DFT-PBE predicts that tetragonal BaNi₂GePb (I4mm) has a unit cell volume of 230.3 Å³ and a number of formula units Z of 2.